crystal & space group & case & method & remark & conduction-band effective mass [m_e] \\
\hline
Cu2TiSe2Te & Imm2 & +1.5% biaxial strain in the (001) plane & PBEsol & doubtful: the gap is so narrow that the bands may be inverted & 2.57 \\
GeSnO4 & C2 & - & r2SCAN & - & 0.48 \\
LaAgGeTe$_3$ & P2$_1$/m & - & r²SCAN+rVV10 & - & 0.51 \\
MnAu$_2$F$_8$ & P$\bar{1}$ & - & r²SCAN+U+rVV10 & - & 3.60 \\